Computed values

1. LiNbO3-type ZnGeO3 (space group R3c): r2SCAN+rVV10 density ρ 6.57 g/cm3, energy above the lowest-energy combination of other phases 72 meV per atom, cohesive energy E_c 4.62 eV atom⁻¹
2. La2NiSnO6 (space group R-3): r2SCAN+U density ρ 7.12 g/cm3
3. NbS (niobium monosulfide) (space group P6̄m2, no. 187): DFT (PBEsol) density ρ 6.84 g/cm3, energy above the lowest-energy combination of other phases 24 meV per atom, DOS(E_F) 0.62 per eV per atom
4. vanadium cobalt germanide VCoGe₂ (space group P4/nmm, no. 129): DFT (r2SCAN) density ρ 7.879 g/cm3, average nearest-neighbor distance ⟨d_NN⟩ 2.465 Å, a-axis length 3.630 Å, cell length c 8.161 Å, average nearest-neighbor distance at the 12-coordinate V site 2.706 Å
5. intermetallic LiPd₂Al₄ (space group Fd3̄m, no. 227): DFT (r2SCAN) density ρ 5.05 g/cm3, energy above the lowest-energy combination of other phases 1 meV per atom, DOS(E_F) 0.28 per eV per atom
6. MnPt15Se16 (space group Fmm2): DFT (r2SCAN) density ρ 10.14 g/cm3, cohesive energy E_c 4.43 eV atom⁻¹
7. Sn₀.₀₈Te₀.₈₅S₀.₀₇ glass: r2SCAN+rVV10 (remark: a learned potential made the glass) density ρ 5.70 g/cm3
8. RbVF3 (space group Pm-3m): r2SCAN+U density ρ 4.37 g/cm3, energy above the lowest-energy combination of other phases -25 meV per atom